Calculated properties

Am2ReO5 (No. 87); r2SCAN meta-GGA; magnetic moment 0.00 μB/atom
AgZn3GaS5 (No. 1); r2SCAN meta-GGA; mean atomic volume 20.4 Å3/atom
tetragonal LaVO4 (I41/amd), self-trapped hole; r2SCAN meta-GGA; polaron binding energy 0.40 eV; energy level above the valence band maximum 0.99 eV; distortion energy E_dist 0.59 eV
Rb2MnU3O11 (No. 167); r2SCAN+U; T_Curie 8.7 K; magnetic ordering temperature in the mean-field approximation 12 K; θCW 12 K; width of the magnon spectrum 2.4 meV; magnon stiffness 8.4 meV Å²; exchange stiffness 0.06 pJ/m
Zr6AuTe2 (No. 189); r2SCAN meta-GGA; average interband dielectric loss factor ε″ over the 800–2500 nm band 43
La2Pd2In3 (No. 12); r2SCAN meta-GGA; Vzz(La) 8.67 ×10²¹ V/m²; quadrupole asymmetry parameter for lanthanum 0.63; abs(CQ) for La 43.2 MHz; La NQR frequency ν_NQR (highest line) 8.86 MHz; Vzz(Pd) 8.01 ×10²¹ V/m²; quadrupole asymmetry parameter for palladium 0.62
RuRh3Pt4 (No. 12); r2SCAN meta-GGA; bulk elastic modulus 284 GPa
NaBr·2H2O (No. 14), missing H atom, site 4e at 0.37 0.51 0.24; r2SCAN+rVV10 with HSE06 band edges; E_ZPL (electron capture, initial charge 0) 3.70 eV; lattice reorganization energy λ (e⁻ capture, initial q = 0) 2.08 eV; average vibrational quantum for electron capture by a centre of charge 0 50 meV; classical nonradiative multiphonon (NMP) barrier for electron capture in charge state 0 0.32 eV; PL peak position for radiative electron capture by the 0 charge state 1.63 eV; PL FWHM (300 K, electron capture, initial charge 0) 0.88 eV
KSbBr2F4 (P42/m); r2SCAN meta-GGA; Vzz(K) 0.131 ×10²¹ V/m²; quadrupole asymmetry parameter for potassium 0.00; abs(CQ) for K 0.190 MHz; K NQR frequency ν_NQR (highest line) 0.095 MHz; Vzz(Sb) -6.01 ×10²¹ V/m²; quadrupole asymmetry parameter for antimony 0.14
Gd3O(CO3)3(OH) (No. 146); PBEsol, at the ground state's structure; estimated energy of the trivalent cerium 5d state below the bottom of the conduction band 0.64 eV
MoPd6Zn (No. 123); r2SCAN meta-GGA; second-order elastic constant C11 274 GPa; second-order elastic constant C12 157 GPa; second-order elastic constant C13 153 GPa; second-order elastic constant C33 258 GPa; second-order elastic constant C44 103 GPa; second-order elastic constant C66 109 GPa
palladium trichloride (PdCl3) (No. 15); r2SCAN meta-GGA; Pd 4d electron count per atom (filled states) 8.5; occupied Pd 4d band centre relative to the VBM -2.97 eV; Cl 3p electron count per atom (filled states) 5.3; occupied Cl 3p band centre relative to the VBM -2.46 eV
strontium tellurate (SrTeO4) (No. 60), interstitial O; r2SCAN with HSE06 band edges (remark: further charges may be stable); E_ZPL (electron capture, initial charge +1) 2.48 eV; lattice reorganization energy λ (e⁻ capture, initial q = +1) 1.38 eV; PL peak position for radiative electron capture by the +1 charge state 1.10 eV; PL FWHM (300 K, electron capture, initial charge +1) 0.78 eV
Ga2O3 (C2/m), Ar migration by the interstitial mechanism, β-phase, charge 0; HSE06 hybrid DFT; migration energy (Em) parallel to [0 1 0] 0.31 eV
MgPt2Sn2 (No. 12); r2SCAN meta-GGA; ħω_p 4.90 eV; RMS Fermi velocity 8.93 ×10⁵ m/s; resistivity–mean free path product (ρλ) 18.8 ×10⁻¹⁶ Ω m²; ħω_p,min 3.62 eV; ħω_p (max) 6.12 eV; product of bulk resistivity and mean free path (ρ0λ) along the optimal axis 12.6 ×10⁻¹⁶ Ω m²
Ba3Sc2TaO9 (P-3m1); r2SCAN meta-GGA; modulus of rigidity 84.8 GPa; Young's modulus of elasticity 214 GPa; transverse contraction ratio 0.26; D_calc 6.45 g/cc; inverse volume compressibility 148 GPa; universal anisotropic index 0.03
Au4InSnSb2 (No. 139); r2SCAN meta-GGA; ε2^inter(0.5 eV) 59; ε2^inter(0.75 eV) 37; ε2^inter(1 eV) 27; ε2^inter(1.25 eV) 27; ε2^inter(1.5 eV) 29; ε2^inter(2 eV) 26
H8N2ClF (F-43m), at 2.5 GPa; DFT (PBEsol); mean atomic volume 7.1 Å3/atom
stannite-type copper cadmium tin selenide, Sn antisite on the Cu site, in the growth that favours it most; r2SCAN with HSE06 band edges (remark: further charges may be stable); E_f(q = +3, EF = E_VBM) 0.44 eV; E_f(q = +2, EF = E_VBM) 0.61 eV; E_f(q = +1, EF = E_VBM) 0.96 eV; E_f(q = 0, EF = E_VBM) 1.56 eV
Cd5Sn3Se8 (R-3m), -3% biaxial strain in the (0001) plane; optPBE-vdW; density of states within about 0.4 eV of the Fermi energy 0.159 states/eV per atom; strain-induced change in total energy 13.04 meV/atom; average in-plane stress (σxx + σyy)/2 (tensile > 0) -2.689 GPa
MoTeSe (No. 164); HSE06 hybrid DFT; calculated band-gap energy 0.96 eV
V2MnRu3 (No. 123); HSE06 hybrid DFT (remark: not the ground state); mean atomic volume 13.6 Å3/atom
Pd6AuH3 (No. 1); r2SCAN meta-GGA; ħω_p 4.96 eV; RMS Fermi velocity 6.55 ×10⁵ m/s; resistivity–mean free path product (ρλ) 13.8 ×10⁻¹⁶ Ω m²; ħω_p,min 4.78 eV; ħω_p (max) 5.08 eV; product of bulk resistivity and mean free path (ρ0λ) along the optimal axis 13.2 ×10⁻¹⁶ Ω m²
TbFe2Si2 (I4/mmm), (001) surface, ending in half a plane of Tb over Si; r2SCAN meta-GGA; azimuthally averaged tensile surface stress 1.8 N/m